First-principles data

With r2SCAN, we obtain for Ta2NbRh (Ama2) a DOS at E_F of 0.42 per eV per atom.
Calculations on Ti2Pd5Pt5 (C2/m) with r2SCAN yield a DOS at E_F of 0.73 per eV per atom.
With r2SCAN, we obtain for CaFe2Ge2 (C2/m) a DOS at E_F of 0.35 per eV per atom.
With r2SCAN, we obtain for Zr4Rh7Si6 (Im-3m) a DOS at E_F of 0.32 per eV per atom.
With r2SCAN, we obtain for LaPd4Si12 (Im-3) a DOS at E_F of 0.51 per eV per atom.
Calculations on CePdSn (P-62m) with r2SCAN yield a DOS at E_F of 0.31 per eV per atom.
With r2SCAN, we obtain for Au2SbTe (R3m) a DOS at E_F of 0.37 per eV per atom.
With r2SCAN, we obtain for Sr5Al2Si7 (C2/m) a DOS at E_F of 0.31 per eV per atom.
Calculations on Sc3MgIn (Cmcm) with r2SCAN yield a DOS at E_F of 0.66 per eV per atom.
Calculations on Sr2CuZn3Sn4 (P-4m2) with r2SCAN yield a DOS at E_F of 0.29 per eV per atom.
With r2SCAN, we obtain for Ir2Al8Si (C2/m) a DOS at E_F of 0.21 per eV per atom.
Calculations on Ba2Au3InBi4 (P-4m2) with r2SCAN+rVV10 yield a DOS at E_F of 0.29 per eV per atom.